DFT results

DFT (PBEsol) gives orthorhombic CsAuCaTe$_{2}$ [No. 67] a calculated E$_{g}$ of 1.5 eV.
hybrid DFT (HSE06) predicts that orthorhombic Ba$_{3}$MoN$_{4}$ [No. 61] has a high-frequency dielectric constant ε$_{∞}$ of 5.00, a refractive index of 2.24, a n$_{max}$ − n$_{min}$ of 0.072, a sub-gap reflectivity R of 0.146 and a clamped-ion polarisability of 23.5 Å³ per formula unit.
r2SCAN shifted to the HSE06 gap gives Sc2RhPuO8 [Cmmm] a refractive index in the long-wavelength limit of 2.60, a high-frequency dielectric constant ε$_{∞}$ of 6.76, a refractive index at a wavelength of 589 nm of 3.05, a Δn(λ → ∞) of 0.561, a refractive-index anisotropy at 589 nm of 1.101 and a direct absorption onset at α = 1 μm⁻¹ of 1.94 eV.
DFT (r2SCAN) gives tetragonal Zr$_{3}$Ru$_{2}$Rh [No. 123] a shear modulus of 67.9 GPa, an E of 182 GPa, a Poisson ratio (ν) of 0.34, a theoretical density of 9.20 g cm⁻³, a hydrostatic bulk modulus of 187 GPa and a universal elastic anisotropy (A$_{U}$) of 0.16.
r2SCAN+U gives rhombohedral NiCo$_{2}$Ti$_{3}$(PO$_{4}$)$_{6}$ [No. 146] an energy above hull (E$_{hull}$) of 18 meV/atom and a theoretical density of 3.41 g cm⁻³.
DFT (r2SCAN) predicts that a self-trapped hole in cubic ordered Ga$_{0.75}$Al$_{0.25}$N [No. 215] (remark: no self-trapped carrier was found) has an E$_{ST}$ of 0.00 eV.
r2SCAN+SOC gives monoclinic RbAgYBr$_{5}$ [No. 15] a SOC-induced valence-band spin splitting of 0.00 meV, a valence-band spin-splitting coefficient α of 0.00 eV Å, a CB spin splitting of 0.00 meV and a spin-splitting parameter α of the conduction band of 0.00 eV Å.
r2SCAN shifted to the HSE06 gap predicts that orthorhombic LiAgSe [No. 31] has a calculated offset of the absorption onset above the band gap of 0.06 eV, a direct absorption onset at α = 10 μm⁻¹ of 3.22 eV, a linear absorption coefficient (direct transitions, 589 nm) of 2.4 per μm and a η$_{max}$ of an ideal 0.5 μm thick solar cell (direct transitions only) of 27.5 %.
r2SCAN+rVV10 gives a neutral missing oxygen atom (v$_{O}$) in orthorhombic Ba$_{2}$CuO$_{3}$ [No. 71] (O-rich conditions) a ΔE$_{f}$ of 2.5 eV.
vdW-DF-C09 gives cubic MnSi [No. 198] (using the WSi cell parameters) a net magnetic moment μ of 1.0 Bohr magnetons per atom. In experiments on unstrained MnSi (B20, P213), the saturation moment per atom is 0.2 μB (spontaneous moment per Mn; helimagnetic in zero field).
DFT (r2SCAN) predicts that orthorhombic Nd$_{2}$Al$_{3}$Ge$_{4}$ [No. 64] has a mean interband ε″ (800–2500 nm) of 42.
r2SCAN and HSE06 gives orthorhombic Rb$_{2}$Co$_{3}$S$_{4}$ [No. 72] a static ε$_{r}$ of 9.